First-principles data

Crystal  Symmetry  Theory  Result
CdAl4SbAsP2Se  Pm  PET-OMAD-S (machine-learned potential)  unit cell volume (Z = 2) 475.5 Å³
HfZrTa4  F-43m, No. 216  PET-OMat-S (machine-learned potential)  unit-cell volume 482.7 Å³; number of formula units Z 4
Sn3Ge  P-4m2, No. 115  GFN1-xTB (tight binding)  unit cell volume 124.2 Å³; number of formula units Z 1
Ru2Ni6Si3Ge  Pm  PBEsol  cell volume 138.9 Å³; number of formula units Z 1
Mg3ScGaO6  R3m, No. 160  PBEsol  unit cell volume (hexagonal axes) 379.4 Å³; number of atoms in the cell 33
Sc6FeSe2  P-62m, No. 189  PBEsol  unit cell volume 169.2 Å³; number of formula units Z 1; volume per atom 18.80 Å³
MoRu2Zn  Fm-3m, No. 225  MACE-MPA-0 (machine-learned potential)  unit cell volume 229.5 Å³; number of formula units Z 4; volume per atom 14.35 Å³
MnIrTe4  P-3m1, No. 164  r2SCAN  conventional cell volume (Z = 1) 156.5 Å³
TaTiNi10  C2/m, No. 12  PBEsol  unit-cell volume 268.6 Å³; number of atoms in the cell 24
VBAsO  P4/nmm, No. 129  MACE-MPA-0 (machine-learned potential)  unit-cell volume 110.6 Å³; number of atoms in the cell 8
Pd3Ag2Sn  P2/m, No. 10  PBEsol  cell volume V (6 atoms) 96.37 Å³
TlRbSn2O3  R-3m, No. 166  MACE-MPA-0 (machine-learned potential)  conventional cell volume (hexagonal axes) 511.7 Å³; number of atoms in the cell 21
Pb3ZrTi2O9  Pmm2, No. 25  SevenNet-l3i5 (machine-learned potential)  volume of the conventional unit cell 217.2 Å³; number of atoms in the cell 15; volume per atom 14.48 Å³
ScGeS3  R-3, No. 148  r2SCAN  unit cell volume (hexagonal axes, 30 atoms) 680.7 Å³; volume per atom 22.69 Å³
Be2Ge2P3Sb  C2, No. 5  SevenNet-l3i5 (machine-learned potential)  unit cell volume 310.0 Å³; number of atoms in the cell 16
NaLiIn2Te4  I-4, No. 82  PET-OMAD-S+D3(BJ) (machine-learned potential)  cell volume V 534.9 Å³; number of formula units Z 2
simple cubic Bi  -  SevenNet-0 (machine-learned potential)  volume of the unit cell (1 atom) 35.26 Å³; volume per atom 35.26 Å³
Cs4U3Mo3O20  P1, No. 1  r2SCAN  cell volume V 576.9 Å³; number of formula units Z 1; volume per atom 19.23 Å³
SrPt2B2  Fddd, No. 70  PBEsol  unit cell volume 633.6 Å³; number of formula units Z 8; volume per atom 15.84 Å³
KZn4P3  R-3m  PBEsol  volume of the unit cell (hexagonal axes) 466.2 Å³; number of formula units Z 3
delta-WN  -  PET-OMat-S (machine-learned potential)  unit cell volume 20.73 Å³; number of atoms in the cell 2
BeP  C2/m, No. 12  PET-OMat-S (machine-learned potential)  cell volume V (Z = 4) 98.01 Å³; volume per atom 12.25 Å³
Pt2AuAg  P2/m, No. 10  LDA  volume of the unit cell 61.85 Å³; number of formula units Z 1
PO2  Im-3, No. 204  LDA  volume of the unit cell (36 atoms) 482.2 Å³
MoSeTe  P-6m2, No. 187  LDA  volume of the conventional unit cell 129.4 Å³; number of formula units Z 2
HgZnTe2  P3m1, No. 156  Stillinger-Weber (force field)  volume of the conventional unit cell 123.5 Å³; number of formula units Z 1
ThZr5C2N4  P21/m  r2SCAN  volume of the unit cell (24 atoms) 318.5 Å³
GaAlCO  P6_3mc, No. 186  PBE  unit-cell volume 87.28 Å³; number of atoms in the cell 8
ZrNiAs  Pnma, No. 62  r2SCAN  cell volume (12 atoms) 183.7 Å³; volume per atom 15.31 Å³
CSi3  P3m1, No. 156  GFN1-xTB (tight binding)  unit cell volume (4 atoms) 65.13 Å³
VRh2  Immm  r2SCAN  volume of the conventional unit cell 81.24 Å³; number of atoms in the cell 6
MgZrPdCu  F-43m, No. 216  PBEsol  cell volume (Z = 4) 262.9 Å³